First-principles data

When Zr3Pd4As4 [P-43m] is calculated with r²SCAN, the electronic dielectric constant is 17.98.

When BiSbS2I2 [P21/m] is calculated with r²SCAN, the electronic dielectric constant is 8.83.

When tetragonal PbSnF₄ [P4/nmm, #129] is calculated with HSE, the electronic dielectric constant is 3.25, the frequency of the softest optical mode at the Brillouin-zone center is -54 1/cm and the frequency of the highest optical mode at the Γ point (LO–TO splitting included) is 448 1/cm.

When KMoO₃F [P2₁/m, #11] is calculated with HSE, the electronic dielectric constant is 2.80, the frequency of the softest optical mode at the Brillouin-zone center is 63 1/cm and the frequency of the highest optical mode at the Γ point (LO–TO splitting included) is 1031 1/cm.

We ran r²SCAN on NaBF4 [P6222] and found that its electronic dielectric constant is 1.64.

When In2TiO5 [Imm2] is calculated with GGA-PBE, the electronic dielectric constant is 4.52, the frequency of the softest optical mode at the Brillouin-zone center is 101 1/cm, the frequency of the highest optical mode at the Γ point (LO–TO splitting included) is 811 1/cm and the total width Δω of the hyperbolic spectral ranges is 502 1/cm.

When BaRe₂O₈ [I4̄, #82] is calculated with r²SCAN, the electronic dielectric constant is 2.75, the frequency of the softest optical mode at the Brillouin-zone center is 54 1/cm and the frequency of the highest optical mode at the Γ point (LO–TO splitting included) is 1005 1/cm.

When PbO [Ibam] is calculated with r²SCAN, the electronic dielectric constant is 5.59, the lowest optical phonon frequency is 49 1/cm and the frequency of the highest optical mode at the Γ point (LO–TO splitting included) is 535 1/cm.

We ran r²SCAN on AgLuTe₂ [P4̄n2, #118] and found that its electronic dielectric constant is 10.34, its frequency of the softest optical mode at the Brillouin-zone center is 16 1/cm and its maximum phonon frequency ω_max is 155 1/cm.

When Al2SeS4 [I4/m] is calculated with r²SCAN, the electronic dielectric constant is 6.96.

We ran r²SCAN on NaNdTi2O6 [Pmc21] and found that its electronic dielectric constant is 5.43, its lowest optical phonon frequency is 100 1/cm, its frequency of the highest optical mode at the Γ point (LO–TO splitting included) is 881 1/cm and its frequency of Na vibrating in phase with its periodic images is 177 1/cm.

When TlTaF₆ [R3̄, #148] is calculated with HSE, the electronic dielectric constant is 2.24, the frequency of the softest optical mode at the Brillouin-zone center is 27 1/cm and the frequency of the highest optical mode at the Γ point (LO–TO splitting included) is 693 1/cm.

When Rb2Sn2O3 [R-3m] is calculated with r²SCAN, the electronic dielectric constant is 4.44, the frequency of the softest optical mode at the Brillouin-zone center is 59 1/cm and the frequency of the highest optical mode at the Γ point (LO–TO splitting included) is 730 1/cm.

We ran HSE on RbNbO2 [P63/mmc] and found that its electronic dielectric constant is 8.10, its frequency of the softest optical mode at the Brillouin-zone center is 66 1/cm and its frequency of the highest optical mode at the Γ point (LO–TO splitting included) is 669 1/cm.

When ZrCl₄ [P2₁/c, #14] is calculated with r²SCAN, the electronic dielectric constant is 3.69.

When chalcopyrite AgAlS₂ [I4̄2d, #122] is calculated with r²SCAN, the electronic dielectric constant is 5.26, the frequency of the softest optical mode at the Brillouin-zone center is 37 1/cm, the frequency of the highest optical mode at the Γ point (LO–TO splitting included) is 492 1/cm and the mean polar phonon frequency is 230 1/cm.

We ran r²SCAN on AuRhS₂ [C2/m, #12] and found that its electronic dielectric constant is 18.37, its frequency of the softest optical mode at the Brillouin-zone center is 50 1/cm and its frequency of the highest optical mode at the Γ point (LO–TO splitting included) is 391 1/cm.

We ran r²SCAN on Hg2WTe2O8 [P-1] and found that its electronic dielectric constant is 4.18, its frequency of the softest optical mode at the Brillouin-zone center is 25 1/cm and its frequency of the highest optical mode at the Γ point (LO–TO splitting included) is 953 1/cm.

When NaBe₄TaO₇ [F4̄3m, #216] is calculated with r²SCAN, the electronic dielectric constant is 3.49, the frequency of the softest optical mode at the Brillouin-zone center is 132 1/cm and the frequency of the highest optical mode at the Γ point (LO–TO splitting included) is 997 1/cm.

When TlScS2 [P63/mmc] is calculated with r²SCAN, the electronic dielectric constant is 7.90, the lowest optical phonon frequency is 33 1/cm, the frequency of the highest optical mode at the Γ point (LO–TO splitting included) is 367 1/cm, the refractive index for light polarised along the slowest principal axis is 2.91 and the largest principal Born effective charge of Sc is 4.40 e.

We ran r²SCAN on LiBePdBr5 [P21/m] and found that its electronic dielectric constant is 4.03.

When ZrTi₂O₆ [Pbcn, #60] is calculated with r²SCAN, the electronic dielectric constant is 5.91, the lowest optical phonon frequency is 85 1/cm, the frequency of the highest optical mode at the Γ point (LO–TO splitting included) is 877 1/cm, the refractive index for light polarised along the slowest principal axis is 2.52 and the largest principal Born effective charge of Zr is 6.24 e.

When Hf₃HF₁₁ [P1, #1] is calculated with r²SCAN, the electronic dielectric constant is 2.81, the lowest optical phonon frequency is 78 1/cm, the frequency of the highest optical mode at the Γ point (LO–TO splitting included) is 1452 1/cm, the refractive index for light polarised along the slowest principal axis is 1.75 and the largest principal Born effective charge of Hf is 5.97 e.

When K₂AgBiCl₆ [R3, #146] is calculated with r²SCAN, the electronic dielectric constant is 3.58.